Computed values

We ran DFT (r2SCAN) on CeCo2Ge2 (cerium cobalt germanide) [I4/mmm, tetragonal] and found that its magnetisation is 0.14 T and its spin polarisation at Fermi level is -17 %.